Compound	Space group	Method	Result
Al3NiLa3Ge2	P-62m	r²SCAN	La 5d orbital occupancy per atom 2.3; band center ε_5d − EF of occupied La states -2.34 eV; La 4f orbital occupancy per atom 0.2; band center ε_4f − EF of occupied La states -1.68 eV; Ni 3d orbital occupancy per atom 8.8; band center ε_3d − EF of occupied Ni states -2.08 eV
AgSr8	I4/mmm	r²SCAN	Ag 4d orbital occupancy per atom 9.9; band center ε_4d − EF of occupied Ag states -4.42 eV
BaTaRuAs2	I-4m2	r²SCAN	As 4s orbital occupancy per atom 1.6; band center ε_4s − EF of occupied As states -11.74 eV; As 4p orbital occupancy per atom 4.0; band center ε_4p − EF of occupied As states -3.88 eV
ScAuGa	P-62m	r²SCAN	Sc 3d orbital occupancy per atom 1.8; band center ε_3d − EF of occupied Sc states -2.43 eV; Au 5d orbital occupancy per atom 9.5; band center ε_5d − EF of occupied Au states -5.68 eV; Ga 4s orbital occupancy per atom 1.3; band center ε_4s − EF of occupied Ga states -6.86 eV
In8FeLa2	P4/mmm	r²SCAN	In 5s orbital occupancy per atom 1.1; band center ε_5s − EF of occupied In states -5.34 eV; In 5p orbital occupancy per atom 1.9; band center ε_5p − EF of occupied In states -2.75 eV
Fe3O10P2	P2_1/c	r2SCAN+U	Fe 3d orbital occupancy per atom 5.6; barycentre of the filled part of the Fe 3d band referenced to the valence band edge Ev -5.44 eV; P 3p orbital occupancy per atom 1.0; barycentre of the filled part of the P 3p band referenced to the valence band edge Ev -5.16 eV; O 2p orbital occupancy per atom 5.1; barycentre of the filled part of the O 2p band referenced to the valence band edge Ev -2.82 eV
IrNiYLa	Amm2	r²SCAN	La 5d orbital occupancy per atom 2.3; band center ε_5d − EF of occupied La states -2.36 eV; La 4f orbital occupancy per atom 0.2; band center ε_4f − EF of occupied La states -1.75 eV; Y 4d orbital occupancy per atom 1.9; band center ε_4d − EF of occupied Y states -2.42 eV
MgSrAsF	P4/nmm	r²SCAN	As 4s orbital occupancy per atom 1.8; barycentre of the filled part of the As 4s band referenced to the valence band edge Ev -9.70 eV; As 4p orbital occupancy per atom 5.0; barycentre of the filled part of the As 4p band referenced to the valence band edge Ev -1.48 eV; F 2p orbital occupancy per atom 5.8; barycentre of the filled part of the F 2p band referenced to the valence band edge Ev -5.58 eV
La6RuAg5	Cmmm	r²SCAN	La 5d orbital occupancy per atom 2.3; band center ε_5d − EF of occupied La states -1.77 eV; La 4f orbital occupancy per atom 0.2; band center ε_4f − EF of occupied La states -1.54 eV; Ru 4d orbital occupancy per atom 7.4; band center ε_4d − EF of occupied Ru states -1.73 eV
Ta2InF11	Ibam	r²SCAN	In 5s orbital occupancy per atom 1.9; barycentre of the filled part of the In 5s band referenced to the valence band edge Ev -0.34 eV; In 5p orbital occupancy per atom 0.3; barycentre of the filled part of the In 5p band referenced to the valence band edge Ev -5.19 eV; Ta 5d orbital occupancy per atom 2.0; barycentre of the filled part of the Ta 5d band referenced to the valence band edge Ev -6.25 eV
Sr2PtGa	R3m	r2SCAN+rVV10	Pt 5d orbital occupancy per atom 9.2; band center ε_5d − EF of occupied Pt states -3.33 eV; Ga 4s orbital occupancy per atom 1.5; band center ε_4s − EF of occupied Ga states -6.41 eV; Ga 4p orbital occupancy per atom 2.7; band center ε_4p − EF of occupied Ga states -2.49 eV
La2Mn3Ge5	Ibam	r²SCAN	La 5d orbital occupancy per atom 2.3; band center ε_5d − EF of occupied La states -2.79 eV; La 4f orbital occupancy per atom 0.2; band center ε_4f − EF of occupied La states -1.73 eV; Mn 3d orbital occupancy per atom 5.6; band center ε_3d − EF of occupied Mn states -2.95 eV
ZrInCuS3	P2_1/m	r²SCAN	S 3p orbital occupancy per atom 4.7; barycentre of the filled part of the S 3p band referenced to the valence band edge Ev -3.48 eV
Al3CuRh2Hf3	P-62m	r²SCAN	Al 3p orbital occupancy per atom 2.4; band center ε_3p − EF of occupied Al states -3.23 eV
BaGeOF4	Pbcm	r²SCAN	O 2p orbital occupancy per atom 5.1; barycentre of the filled part of the O 2p band referenced to the valence band edge Ev -1.92 eV; F 2p orbital occupancy per atom 5.7; barycentre of the filled part of the F 2p band referenced to the valence band edge Ev -3.26 eV
Sc2Rh3In2	R-3m	r²SCAN	Sc 3d orbital occupancy per atom 1.7; band center ε_3d − EF of occupied Sc states -2.36 eV; Rh 4d orbital occupancy per atom 8.5; band center ε_4d − EF of occupied Rh states -2.40 eV; In 5s orbital occupancy per atom 1.1; band center ε_5s − EF of occupied In states -6.04 eV
In5Ni2Ba	Immm	r²SCAN	In 5p orbital occupancy per atom 2.2; band center ε_5p − EF of occupied In states -3.02 eV
ThNF (thorium nitride fluoride)	R-3m	r²SCAN	F 2p orbital occupancy per atom 5.5; barycentre of the filled part of the F 2p band referenced to the valence band edge Ev -6.09 eV
C18H12F3NO3	P-1	r2SCAN+rVV10	N 2p orbital occupancy per atom 3.3; barycentre of the filled part of the N 2p band referenced to the valence band edge Ev -5.61 eV; F 2p orbital occupancy per atom 5.2; barycentre of the filled part of the F 2p band referenced to the valence band edge Ev -5.87 eV
orthorhombic barium metaniobate	C222_1	r²SCAN	Ba 5p orbital occupancy per atom 5.9; barycentre of the filled part of the Ba 5p band referenced to the valence band edge Ev -10.30 eV; Nb 4d orbital occupancy per atom 2.5; barycentre of the filled part of the Nb 4d band referenced to the valence band edge Ev -3.39 eV; O 2p orbital occupancy per atom 4.9; barycentre of the filled part of the O 2p band referenced to the valence band edge Ev -1.97 eV
CuRa2Ge2O7	P-42_1m	r2SCAN+U	O 2p orbital occupancy per atom 5.2; barycentre of the filled part of the O 2p band referenced to the valence band edge Ev -2.00 eV
Sr2CeO4 (distrontium cerate)	Pbam	r²SCAN	Ce 5d orbital occupancy per atom 1.5; barycentre of the filled part of the Ce 5d band referenced to the valence band edge Ev -2.04 eV; Ce 4f orbital occupancy per atom 0.9; barycentre of the filled part of the Ce 4f band referenced to the valence band edge Ev -0.76 eV; O 2p orbital occupancy per atom 5.0; barycentre of the filled part of the O 2p band referenced to the valence band edge Ev -1.29 eV
In8Ag3La3	Immm	r²SCAN	In 5s orbital occupancy per atom 1.1; band center ε_5s − EF of occupied In states -6.09 eV; In 5p orbital occupancy per atom 2.1; band center ε_5p − EF of occupied In states -2.94 eV
Mn2MoNb3	P4/mmm	r²SCAN	Nb 4d orbital occupancy per atom 4.3; band center ε_4d − EF of occupied Nb states -2.31 eV; Mo 4d orbital occupancy per atom 5.3; band center ε_4d − EF of occupied Mo states -2.24 eV; Mn 3d orbital occupancy per atom 5.7; band center ε_3d − EF of occupied Mn states -2.16 eV
BaIr2GeAs	I4mm	r²SCAN	Ba 5p orbital occupancy per atom 6.0; band center ε_5p − EF of occupied Ba states -14.36 eV; Ir 5d orbital occupancy per atom 8.0; band center ε_5d − EF of occupied Ir states -3.40 eV; Ge 4s orbital occupancy per atom 1.6; band center ε_4s − EF of occupied Ge states -9.17 eV
SnAl2Ba3Si	Imm2	r²SCAN	Sn 5p orbital occupancy per atom 3.7; band center ε_5p − EF of occupied Sn states -1.75 eV; Si 3p orbital occupancy per atom 3.7; band center ε_3p − EF of occupied Si states -1.74 eV
BiPt5Pd	P4/mmm	r²SCAN	Bi 6p orbital occupancy per atom 3.0; band center ε_6p − EF of occupied Bi states -4.24 eV
FeSrGe2	P2_1/m	r²SCAN	Fe 3d orbital occupancy per atom 6.7; band center ε_3d − EF of occupied Fe states -2.73 eV; Ge 4s orbital occupancy per atom 1.6; band center ε_4s − EF of occupied Ge states -8.64 eV; Ge 4p orbital occupancy per atom 3.3; band center ε_4p − EF of occupied Ge states -2.70 eV
C13H12Cl2N4OPb	P-1	r2SCAN+rVV10	Pb 6s orbital occupancy per atom 2.0; barycentre of the filled part of the Pb 6s band referenced to the valence band edge Ev -5.57 eV; Pb 6p orbital occupancy per atom 1.0; barycentre of the filled part of the Pb 6p band referenced to the valence band edge Ev -2.61 eV; C 2p orbital occupancy per atom 2.7; barycentre of the filled part of the C 2p band referenced to the valence band edge Ev -5.36 eV
SrAsSe2F	P4/nmm	r2SCAN+rVV10	As 4s orbital occupancy per atom 1.9; barycentre of the filled part of the As 4s band referenced to the valence band edge Ev -10.54 eV; As 4p orbital occupancy per atom 2.4; barycentre of the filled part of the As 4p band referenced to the valence band edge Ev -3.58 eV; Se 4p orbital occupancy per atom 4.6; barycentre of the filled part of the Se 4p band referenced to the valence band edge Ev -2.16 eV
Sc3Ni2Ge4	C2/m	r²SCAN	Sc 3d orbital occupancy per atom 1.9; band center ε_3d − EF of occupied Sc states -2.17 eV; Ni 3d orbital occupancy per atom 8.9; band center ε_3d − EF of occupied Ni states -2.23 eV; Ge 4s orbital occupancy per atom 1.4; band center ε_4s − EF of occupied Ge states -9.17 eV
Na4P2S6 (sodium hexathiohypodiphosphate)	C2/m	r²SCAN	P 3p orbital occupancy per atom 2.9; S 3p orbital occupancy per atom 4.8; barycentre of the filled part of the S 3p band referenced to the valence band edge Ev -1.94 eV